When AlRhNb (space group P63/mmc) is calculated with DFT-r2SCAN, the unit cell volume (6 atoms) is 91.20 Å³.
When Zr4Te3Se (space group I4mm) is calculated with DFT-PBEsol, the unit cell volume is 367.2 Å³ and the number of atoms in the cell is 16.
When Be7NaGe7PN16 (space group P1) is calculated with r²SCANh, the unit cell volume is 299.8 Å³ and the number of atoms in the cell is 32.
When MgFeCrO4 (space group P4122) is calculated with r²SCAN+U, the unit cell volume is 289.0 Å³ and the number of atoms in the cell is 28.
When Cs2SiS3 (space group C2/m) is calculated with optB88-vdW, the unit cell volume is 789.2 Å³ and the number of atoms in the cell is 24.
When hexagonal Li3P (space group P63/mmc) is calculated with DFT-PBEsol, the unit cell volume (8 atoms) is 114.8 Å³.
When Au6Sb3TeSe2 (space group Cm) is calculated with DFT-r2SCAN, the unit cell volume (24 atoms) is 546.0 Å³.
We ran HSEsol on Ga2ZnSc3 (space group P4/mmm) and found that its unit cell volume (6 atoms) is 108.8 Å³.
We ran DFT-r2SCAN on Zr3C (space group R3m) and found that its unit cell volume (hexagonal axes, Z = 60) is 4572 Å³.
When Ga2AlP3 (space group I-4m2) is calculated with PET-MAD-S 1.6+D3(BJ) (machine-learned potential), the unit cell volume (12 atoms) is 240.4 Å³ and the volume per atom is 20.04 Å³.
When Ir4Ru2NbTa (space group Pmm2) is calculated with DFT-PBEsol, the unit cell volume is 116.2 Å³, the number of atoms in the cell is 8 and the volume per atom is 14.52 Å³.
When Fe2Cs3Cl9 (space group P-3m1) is calculated with r²SCAN+U+rVV10, the unit cell volume (Z = 1) is 385.0 Å³.